First-principles data

AgSb<sub>3</sub>S<sub>6</sub> (space group C2/m, no. 12) by DFT (r2SCAN) -> conventional cell volume (20 atoms) 471.1 Å³
potassium aluminum sulfide (KAlS<sub>2</sub>) (space group Ama2, no. 40) by SG4 -> conventional cell volume (16 atoms) 473.1 Å³, volume per atom 29.57 Å³
P<sub>2</sub>O<sub>2</sub>Te (space group I4/mmm, no. 139) by DFT-PBEsol -> conventional cell volume 137.8 Å³, number of formula units Z 2, volume per atom 13.78 Å³
skutterudite-type NiSb<sub>3</sub> by DFT-PBE -> conventional cell volume (32 atoms) 792.8 Å³
Rb3BrCl2 (space group Immm) by r²SCAN+rVV10 -> conventional cell volume (12 atoms) 441.0 Å³
C<sub>4</sub>H<sub>10</sub>N<sub>2</sub>O<sub>4</sub> (space group P2<sub>1</sub>2<sub>1</sub>2<sub>1</sub>, no. 19) by r²SCAN+D3(BJ) -> conventional cell volume (Z = 4) 618.5 Å³
HgCmF<sub>5</sub> (space group P6<sub>3</sub>/mmc, no. 194) by DFT (r2SCAN) -> conventional cell volume (14 atoms) 191.5 Å³
In<sub>2</sub>Al<sub>2</sub>PSb<sub>3</sub> (space group Pmm2, no. 25) by DFT-PBEsol -> conventional cell volume 234.3 Å³, number of formula units Z 1, volume per atom 29.28 Å³
Ga<sub>2</sub>Al<sub>2</sub>N<sub>3</sub>P (space group Cmm2, no. 35) by DFT (LDA) -> conventional cell volume (16 atoms) 205.8 Å³
KAsO<sub>3</sub> (space group R-3, no. 148) by TM -> conventional cell volume (hexagonal axes, 30 atoms) 396.4 Å³
chalcopyrite CuGaS2 (space group I-42d) by HSEsol -> conventional cell volume (16 atoms) 293.0 Å³
nickel germanide (NiGe) (space group Pm-3m, no. 221) by DFT (LDA) -> conventional cell volume (Z = 1) 24.36 Å³
Li2NbBiO6 (space group R-3) by revPBE -> conventional cell volume (hexagonal axes, Z = 3) 360.6 Å³
Zr<sub>2</sub>GeN (space group P6<sub>3</sub>/mmc, no. 194) by DFT (r2SCAN) -> conventional cell volume (8 atoms) 126.9 Å³, volume per atom 15.86 Å³
sodium cadmium fluoride (Na<sub>2</sub>CdF<sub>6</sub>) (space group Fm-3m, no. 225) by DFT-PBEsol -> conventional cell volume 498.2 Å³, number of atoms in the cell 36, volume per atom 13.84 Å³
cesium titanium bromide (CsTiBr<sub>4</sub>) (space group Cmcm, no. 63) by r²SCAN+rVV10 -> conventional cell volume (Z = 4) 819.4 Å³